DFT results

formula, symmetry, system, functional, remark, γ_surf [J/m^2]
tetragonal CoCaN, "P42/mmc, No. 131", (100) face, r2SCAN, -, 1.6
Cr2Te3, P-31c, (0001) surface, r2SCAN, -, 0.4
ScPt3Ga3, R-3, "(0001) surface, 11.7 Å film", HISS, doubtful: it includes the strain energy of another functional's geometry, 1.4
tetragonal Nd2CaTe4, "I-42d, No. 122", (100) face, r²SCAN+rVV10, -, 0.7